DFT results

CaAsP (Pm) / AM05 (remark: doubtful: it includes the strain energy of another functional's geometry) / energy of mixing from CaAs2 and CaP2 in the P21/m structure: 26.51 meV/atom